DFT results

Calculations on Pb4MnSb3O13 (No. 8) with r2SCAN+U yield a formation energy of -1.65 eV/atom.

Calculations on Rb3AuC4N4 (No. 161) with PET-OMat-S (machine-learned potential) yield a formation energy of -0.23 eV/atom.

Calculations on Cu2BeGeSe4 (No. 121) with r²SCAN yield a formation energy of -0.43 eV/atom.

With r²SCAN, we obtain for HoThCo4 (No. 216) a formation energy of -0.09 eV/atom.

Calculations on Rb2LiZrOF5 (No. 107) with AM05 yield a formation energy of -3.19 eV/atom.

Calculations on SiNbO4 (No. 119) with SevenNet-l3i5 (machine-learned potential) yield a formation energy of -2.32 eV/atom.

With MACE-MPA-0 (machine-learned potential), we obtain for Mg3CuGa3Ge2 (No. 189) a formation energy of -0.15 eV/atom.

Calculations on Hf2Ti3VIn2C2 (Fmmm) with GGA-PBEsol yield a formation energy of -0.51 eV/atom.

With r²SCAN, we obtain for Li3La2(BO3)3 (No. 14) a formation energy of -2.96 eV/atom.

Calculations on VRuB3 (Cmcm) with r²SCAN yield a formation energy of -0.55 eV/atom.

With r²SCAN, we obtain for LiGe3P3 (Pmc21) a formation energy of -0.21 eV/atom.

Calculations on TiCu3In2 (P4/mmm) with MACE-MPA-0 (machine-learned potential) yield a formation energy of 0.03 eV/atom.